{"formula": "NbSTe", "sg": "P3m1, trigonal", "xc": "LDA", "unit-cell volume [Å³]": 132.5, "number of atoms in the cell": 6, "volume per atom [Å³]": 22.09}
{"formula": "Rh4YLi", "sg": "R-3m, rhombohedral", "xc": "r²SCAN", "cell volume V (hexagonal axes, 36 atoms) [Å³]": 594.7}